Computed values

1. C18H24N10O12Zn [P-1, No. 2]: HSE06 calculated bandgap energy 3.91 eV
2. TiMg2SiN4 [Pmn2_1, No. 31]: DD-RSH-CAM calculated bandgap energy 4.80 eV
3. Ga2PtRhSr [I-4m2, No. 119]: r²SCAN calculated bandgap energy 0.00 eV
4. ZrCd8Ag16Si7S32 [Cm, No. 8]: r2SCANh calculated bandgap energy 2.23 eV